First-principles data

Cr1 Ti1 V2 (P4/mmm, no. 123) by RPA@r2SCAN -> E_f 0.04 eV/atom
ScNbGe (P4/nmm) by LDA (remark: doubtful: it includes the strain energy of another functional's geometry) -> E_f -0.68 eV/atom
Mg4CoPd2Ag (R-3m) by r²SCAN (remark: not the ground state) -> E_f -0.37 eV/atom
Os1 Pt3 (R-3m, no. 166) by r²SCAN -> E_f 0.06 eV/atom
Sb3 Se4 (C2/m, no. 12) by r2SCAN+rVV10 -> E_f -0.18 eV/atom
C18H19NO2 (P-1, no. 2) by r2SCAN+rVV10 -> E_f -0.14 eV/atom
Hf1 Pt4 (P4/m, no. 83) by r²SCAN -> E_f -0.91 eV/atom
Ti5NbZn2 (I4/mmm) by r²SCAN -> E_f -0.08 eV/atom
Al4 Ir5 W1 (P4/mmm, no. 123) by r²SCAN -> E_f -0.87 eV/atom
Cd2 Hg3 Mg1 Te6 (P3m1, no. 156) by r²SCAN -> E_f -0.46 eV/atom
In2AlGaSe4 (P1) by r²SCAN -> E_f -0.69 eV/atom
Hf1 Si1 (Cmcm, no. 63) by SOGGA -> E_f -0.97 eV/atom; vs measured: Hf1 Si1 (Pnma): formation enthalpy -142 kJ/mol (298 K)
Al4 Sr3 (Cmcm, no. 63) by r²SCAN -> E_f -0.20 eV/atom
Au1 Dy1 Ni4 (F-43m, no. 216) by r²SCAN -> E_f -0.38 eV/atom
Mn4N (Pm-3m) by r²SCAN (remark: doubtful) -> E_f -0.21 eV/atom; vs measured: formation enthalpy -127.61 kJ/mol (298 K)
Fe3 O6 Rb1 Tl2 (P2_1, no. 4) by r2SCAN+rVV10 -> E_f -1.47 eV/atom
Pd2 Ta3 (I4/mmm, no. 139) by r2SCAN-L -> E_f -0.27 eV/atom
F11 Li1 O1 V4 (P1, no. 1) by r2SCAN+U -> E_f -3.11 eV/atom
Ir3PtSn4 (P63/mmc) by r²SCAN -> E_f -0.35 eV/atom
Au2 Mg1 Nb1 (P4/mmm, no. 123) by r²SCAN -> E_f -0.33 eV/atom
Ag1 Al3 Ge2 Sc3 (P-62m, no. 189) by r²SCAN -> E_f -0.60 eV/atom
Sr4Ca4Mn7TiO24 (Cm) by r2SCAN+U -> E_f -2.63 eV/atom
TiMo2B4 (Immm) by rMS-RPBEl -> E_f -0.72 eV/atom
PdInSn (R3m) by RPA@r2SCAN -> E_f -0.23 eV/atom